{"formula": "Bi3In3Sc10", "sg": "P-62m", "xc": "r²SCAN", "plasma frequency [eV]": 1.38, "rms Fermi velocity [×10⁵ m/s]": 2.00, "resistivity times mean free path [×10⁻¹⁶ Ω m²]": 54.0, "lowest plasma frequency [eV]": 1.11, "highest plasma frequency [eV]": 1.50, "resistivity times mean free path along best axis [×10⁻¹⁶ Ω m²]": 47.2}
{"formula": "Al3CuZr12", "sg": "P4/mmm", "xc": "r²SCAN", "absorption of a small sphere in water (400 to 700 nm) [μm²/μm³]": 14, "absorption of a small sphere in water (700 to 1350 nm) [μm²/μm³]": 3.9}
{"formula": "C14H28Cu2O20", "sg": "P-1", "xc": "r2SCAN+rVV10", "hole mass (along c) [m_e]": 2.6}
{"formula": "MoP2V", "sg": "Imm2", "xc": "r²SCAN", "mean Bader charge (V) [e]": 1.16, "mean Bader charge (Mo) [e]": 0.77, "mean Bader charge (P) [e]": -0.97}
{"formula": "AsP2Sc6Te3", "sg": "C2/m", "xc": "r²SCAN", "mean interband ε2 from 800 to 2500 nm": 4.2}
{"formula": "C14H14MnN10", "sg": "P-1", "xc": "r2SCAN+rVV10", "electron mass (at 25° from [110]) [m_e]": 5.8, "electron mass (at 5° from c) [m_e]": 23, "electron mass (at 9° from [1−10]) [m_e]": 44}
{"formula": "HfSiW", "sg": "Pnma", "case": "W-site Zn (ZnW), substitution level 1/8", "xc": "HSE06", "density of states within about 0.4 eV of the Fermi level [states/eV per atom]": 0.307}
{"formula": "HfPoS", "sg": "P3m1", "xc": "r2SCAN+rVV10", "interband ε2 (3 eV)": 6.3, "interband ε2 (5 eV)": 7.6}
{"formula": "Sr2Cu3O5", "sg": "Cmmm", "case": "at 300 K", "xc": "r²SCAN", "median speed (heat carriers along the worst direction) [km/s]": 2.0, "median lifetime (heat carriers along the worst direction) [ps]": 5.7}
{"formula": "Ga6Mn5", "sg": "C2/m", "xc": "r²SCAN", "percent change of axes for 1 percent of volume (a)": 0.32, "percent change of axes for 1 percent of volume (b)": 0.28, "percent change of axes for 1 percent of volume (c)": 0.38}
{"formula": "Al2CuTi", "sg": "P4/mmm", "xc": "r²SCAN", "shear modulus [GPa]": 83, "Young's modulus [GPa]": 205}
{"formula": "LaNpRb2Te4", "sg": "P2/m", "xc": "r2SCAN+rVV10", "electron effective mass [m_e]": 0.64}
{"formula": "C3NO3Ti8", "sg": "R-3m", "xc": "r²SCAN", "colour CIELAB (L*)": 79, "colour CIELAB (a*)": -3, "colour CIELAB (b*)": 10, "colour CIELAB (C*)": 10}
{"formula": "CuZn2BS4", "sg": "I-4", "xc": "mBJ", "hole mass (harmonic mean over directions) [m_e]": 0.951}
{"formula": "B2Ru5Ta3", "sg": "P4/mbm", "xc": "r²SCAN", "mean Bader basin volume (Ta) [Å³]": 13.0, "mean Bader basin volume (Ru) [Å³]": 15.7, "mean Bader basin volume (B) [Å³]": 7.3}
{"formula": "AuCa2Sr3", "sg": "Immm", "xc": "r²SCAN", "calculated band gap with spin-orbit coupling [eV]": 0.00}
{"formula": "CaO21P6Ta2", "sg": "C2/m", "case": "O vacancy (VO), Wyck. 4i, x/a = 0.28, y/b = 0, z/c = 0.46", "xc": "r2SCAN with HSE06 band edges", "remark": "further charges may be stable", "transition level above valence band (+2/+1) [eV]": 3.59, "transition level below conduction band (+2/+1) [eV]": 1.23}
{"formula": "Cd2Rb2S4Sr", "sg": "C2/m", "xc": "r2SCAN+rVV10", "energy above hull [meV/atom]": 13, "cohesive energy [eV/atom]": 3.45, "density [g/cm³]": 4.00}
{"formula": "NbPt3", "sg": "I4/mmm", "xc": "PBEsol+DMFT", "largest lasting moment of a d shell in the paramagnet [μB]": 0.106, "largest instantaneous moment of a d shell [μB]": 1.706, "mass enhancement of the quasiparticles": 1.064}
{"formula": "Ca2Co2NP2", "sg": "C2/m", "xc": "r²SCAN", "volume [Å³/atom]": 15.3}
{"formula": "Rb2S6Sc2Ti", "sg": "C2/m", "xc": "r2SCAN+rVV10", "mean Bader basin volume (Rb) [Å³]": 27.0, "mean Bader basin volume (Sc) [Å³]": 10.0, "mean Bader basin volume (Ti) [Å³]": 9.0, "mean Bader basin volume (S) [Å³]": 30.0}
{"formula": "CoLaSb2", "sg": "P4/nmm", "xc": "r²SCAN", "mean energy of a set of vacancies [eV]": 0.91}
{"formula": "Cd4STe3", "sg": "Pmm2", "xc": "r2SCAN+rVV10", "bulk modulus [GPa]": 46}
{"formula": "Cu8Zn3", "sg": "C2/m", "xc": "r²SCAN", "mean Bader basin volume (Cu) [Å³]": 12.0, "mean Bader basin volume (Zn) [Å³]": 11.8}